cubic ScHgCsI$_{6}$ (space group #216) by r2SCAN+rVV10 => unit cell volume (36 atoms) 1611 Å³
orthorhombic ordered W$_{0.5}$Mo$_{0.5}$Se$_{2}$ (space group #59) by PET-OMAD-S+D3(BJ) (machine-learned potential) => unit cell volume (12 atoms) 225.0 Å³
hexagonal Cu$_{6}$GdLaCa (space group #191) by PBEsol+U => unit cell volume (Z = 2) 338.3 Å³
tetragonal Hf$_{2}$ZrSr$_{3}$O$_{9}$ (space group #123) by PBEsol => volume of the unit cell 208.9 Å³, number of atoms in the cell 15
trigonal PbSnLa$_{2}$Cs$_{2}$F$_{12}$ (space group #143) by PET-MAD-S 1.6 (machine-learned potential) => volume of the unit cell (18 atoms) 315.1 Å³
triclinic CdAu$_{2}$SiSeTe$_{3}$ (space group #1) by PET-MAD-S 1.6 (machine-learned potential) => unit-cell volume 490.5 Å³, number of formula units Z 2, volume per atom 30.66 Å³
monoclinic AgCrTe$_{4}$ (space group #10) by HSE06 (remark: not the ground state) => unit cell volume 171.2 Å³, number of formula units Z 1
tetragonal MgSrF$_{4}$ (space group #129) by PBEsol => cell volume 154.8 Å³, number of atoms in the cell 12, volume per atom 12.90 Å³
tetragonal HgCd$_{2}$MgSe$_{4}$ (space group #121) by r2SCAN => cell volume 453.8 Å³, number of formula units Z 2
C20H8S2 (space group P21/c) by rVV10 => volume of the unit cell (60 atoms) 629.4 Å³, volume per atom 10.49 Å³
cubic ordered Sr$_{0.25}$Ca$_{0.75}$F$_{2}$ (space group #221) by r2SCAN => cell volume V (12 atoms) 169.2 Å³
rhombohedral Al$_{3}$MgCa$_{2}$ (space group #166) by r2SCAN+D3(BJ)-ATM => unit cell volume (hexagonal axes, Z = 3) 401.5 Å³
tetragonal Al$_{3}$Ag (space group #129) by rev-vdW-DF2 => volume of the conventional unit cell 132.7 Å³, number of formula units Z 2
trigonal CrHfSi$_{2}$C$_{4}$ (space group #156) by rMS-RPBEl => unit-cell volume 96.65 Å³, number of atoms in the cell 8, volume per atom 12.08 Å³
Sn3Si5 (space group Amm2) by PBEsol => unit cell volume (16 atoms) 398.3 Å³
rhombohedral Co$_{3}$Mg$_{2}$As (space group #166) by r2SCAN => volume of the conventional unit cell (hexagonal axes, 18 atoms) 241.6 Å³
CaPtAu (space group Imma) by r2SCAN => cell volume 237.0 Å³, number of atoms in the cell 12
hexagonal SnTe (space group #194) by r2SCAN+rVV10 => unit cell volume (Z = 2) 127.6 Å³
orthorhombic Nb$_{2}$Zr$_{3}$Si$_{3}$C (space group #40) by r2SCAN => unit cell volume 579.6 Å³, number of formula units Z 4, volume per atom 16.10 Å³
monoclinic Au$_{3}$Pd$_{4}$Zr$_{2}$ (space group #12) by r2SCAN => unit cell volume (18 atoms) 303.1 Å³, volume per atom 16.84 Å³
orthorhombic CsHO (space group #36) by LDA => cell volume V 190.8 Å³, number of atoms in the cell 12
(SCl3)(ICl4) (space group P21/c) by r2SCAN+rVV10 => unit cell volume (Z = 4) 985.3 Å³
GaAlNAs (space group R3m) by MACE-MPA-0 (machine-learned potential) => unit cell volume (hexagonal axes) 201.3 Å³, number of atoms in the cell 12
tetragonal In$_{6}$AgSb (space group #123) by HSE06 (remark: doubtful: the cell may not be fully relaxed) => unit cell volume (Z = 1) 206.1 Å³